Computed values

Task: estimate the r2SCAN meta-GGA result for Zr2CoAl8 in P4/mmm.
Answer: root-mean-square Fermi velocity 6.65 10⁵ m/s, plasma frequency along a 5.14 eV, plasma frequency along b 5.14 eV and plasma frequency along c 2.58 eV